DFT results

* BaErVO4 [P2_12_12_1]: PBE+U cell volume V (28 atoms) 485.0 Å³, volume per atom 17.32 Å³
* TiTaSi3C5 [P3m1]: r2SCAN unit-cell volume 116.9 Å³, number of formula units Z 1
* silicon monophosphide [P-3c1]: r²SCAN+rVV10 volume of the conventional unit cell (Z = 28) 1194 Å³, volume per atom 21.33 Å³
* MgPd2In2 [P-3m1]: r2SCAN cell volume 96.55 Å³, number of formula units Z 1, volume per atom 19.31 Å³
* Hg2TeSe [P-4m2]: PBE+D3(BJ) unit cell volume 129.2 Å³, number of formula units Z 1
* tin monocarbide [P6_3mc]: PBE unit cell volume (12 atoms) 197.3 Å³
* HfSeI2 [R3m]: vdW-DF2 volume of the unit cell (hexagonal axes) 472.7 Å³, number of formula units Z 3
* Ti4Ir3PtGe4 [P-43m]: PET-OMAD-S (machine-learned potential) volume of the conventional unit cell 205.6 Å³, number of formula units Z 1, volume per atom 17.13 Å³
* ZrWSi [Ima2]: PBEsol volume of the unit cell (Z = 4) 195.7 Å³, volume per atom 16.31 Å³
* LuZnBe(PO4)F4 [I-4m2]: r2SCAN unit cell volume (24 atoms) 261.4 Å³
* Mg2Cu [P6_222]: PBEsol unit cell volume 317.5 Å³, number of formula units Z 6, volume per atom 17.64 Å³
* C6H5BrN2 [P-1]: PET-MAD-S 1.6+D3(BJ) (machine-learned potential) unit cell volume (28 atoms) 348.0 Å³
* ZnPb4Se4Te [I4mm]: PBEsol cell volume V (20 atoms) 558.9 Å³
* zinc aluminum sulfide [P-3m1]: r²SCAN+D3(BJ) unit cell volume 278.1 Å³, number of atoms in the cell 14, volume per atom 19.86 Å³
* Mn2BeB2 [Cmcm]: r2SCAN unit cell volume 171.2 Å³, number of formula units Z 4
* BaMg2PAs [P4mm]: r2SCAN cell volume V 144.7 Å³, number of atoms in the cell 5
* IrPt2B2 [R3m]: r2SCAN conventional cell volume (hexagonal axes) 180.2 Å³, number of atoms in the cell 15
* Co3AgC [Pm-3m]: HSEsol (remark: doubtful) cell volume 56.67 Å³, number of formula units Z 1
* ZnO [Cmmm]: r2SCAN unit cell volume 854.2 Å³, number of atoms in the cell 76, volume per atom 11.24 Å³
* Cu2CoScO5 [Pna2_1]: r²SCAN+U volume of the conventional unit cell (36 atoms) 367.9 Å³
* copper monochloride [Fm-3m]: MACE-MPA-0 (machine-learned potential) unit cell volume (8 atoms) 136.3 Å³
* Rb2MoOF5 [I4mm]: r²SCAN+U volume of the conventional unit cell (18 atoms) 329.0 Å³
* lithium indate [P4/mmm]: SevenNet-l3i5 (machine-learned potential) unit cell volume (Z = 1) 42.42 Å³
* AgCuBrCl2 [P-1]: r²SCAN+rVV10 unit cell volume (10 atoms) 219.7 Å³